Simulation summary

RbV3F9 (P6/mmm) by r²SCAN+U → unscreened intraband plasma energy 1.16 eV, minimum unscreened plasma energy over polarizations 0.65 eV, lowest bulk plasmon energy 1.16 eV, interband absorption edge 5.45 eV, transparency window width above the plasmon energy 4.29 eV, absorptance averaged over the solar spectrum in the opaque limit 91 %
VOF3 (P21/c), interstitial F, in equilibrium with the phases into which the crystal would decompose by r²SCAN+rVV10 with HSE06 band edges → ΔEf(q = +2) with the Fermi energy at the VBM 1.16 eV, ΔEf(q = +1) with the Fermi energy at the VBM 0.58 eV, ΔEf(q = 0) with the Fermi energy at the VBM 2.97 eV, ΔEf(q = -1) with the Fermi energy at the VBM 6.07 eV
F-43m BeTe(100) on I41/a BaWO4(001) by r²SCAN+rVV10 → W_sep 1.21 J m-2, shortest film–substrate distance 1.65 Å, interfacial dipole shift 2.50 eV
PbNpF6 (Fm-3m) by r²SCAN+U → Pb 6s electron count per atom (filled states) 1.9, VBM-referenced center of mass of the occupied Pb 6s partial DOS -5.03 eV, Pb 6p electron count per atom (filled states) 0.6, VBM-referenced center of mass of the occupied Pb 6p partial DOS -4.47 eV, Np 6d electron count per atom (filled states) 1.1, VBM-referenced center of mass of the occupied Np 6d partial DOS -4.15 eV
Zr2FeCo3 (R-3m) by r2SCAN → largest atom-resolved magnetic moment 2.63 μ_B, μ0M 0.71 T, absolute spin polarisation at the Fermi level 7 %, ferromagnetic stabilization energy relative to the lowest competing magnetic order 21 meV per magnetic atom
FeSn2F6 (#2) by HSE06 → computed band gap 3.84 eV
Y5Co3 (#140) by r²SCAN + spin-orbit coupling → magnetic polarization J (spin only) 0.07 T
Li2ZrTeO6 (#146), mobile holes (h⁺) by HSE06 + spin-orbit coupling → (S²σ/τ)_max at T = 300 K 26 ×10¹⁰ W/(m K² s), (S²σ/τ)_max at T = 600 K 36 ×10¹⁰ W/(m K² s), (S²σ/τ)_max at T = 900 K 39 ×10¹⁰ W/(m K² s)
Mn3RuN (#47) by r2SCAN → shear modulus μ 101 GPa, Young's modulus E 245 GPa, ν 0.22, D_calc 7.85 g/cm3, bulk modulus 145 GPa, universal elastic anisotropy index 0.18
wurtzite-derived Mg2PN3, Si_N defect, Wyck. 8b, frac. coords. 0.14 0.2 0.55 by r²SCAN with HSE06 band edges → ZPL energy for hole capture by the -1 charge state 2.56 eV, Franck-Condon shift dFC for capture of a hole by a center of charge -1 0.71 eV, average phonon energy for hole capture in charge state -1 74 meV, lower limit of the Huang-Rhys parameter for hole capture at q = -1 9.5, classical barrier for nonradiative hole capture in charge state -1 1.22 eV, PL band maximum ħω_max for radiative capture of a VBM hole in charge state -1 1.85 eV
sanguite (KCuCl3) (P21/c) by r²SCAN+rVV10 → lattice vibrational free energy at 50 K 27 meV atom⁻¹, lattice vibrational free energy at 100 K 22 meV atom⁻¹, lattice vibrational free energy at 200 K -1 meV atom⁻¹, lattice vibrational free energy at 298 K -35 meV atom⁻¹, lattice vibrational free energy at 600 K -182 meV atom⁻¹, lattice vibrational free energy at 1000 K -436 meV atom⁻¹
AuAgF6 (R-3) by HISS → computed band gap 3.28 eV